Computed values

crystal & space group & theory & result \\
\hline
ZnSc2VO6 & P1 & r2SCAN+U & hole mass (at 11° from [01−1]) 9.5 m_e; hole mass (at 16° from [111]) 12 m_e; hole mass (at 15° from a) 45 m_e \\
HoCoSi2 & Cmcm & r2SCAN & resistivity times mean free path along worst axis 33.8 ×10⁻¹⁶ Ω m² \\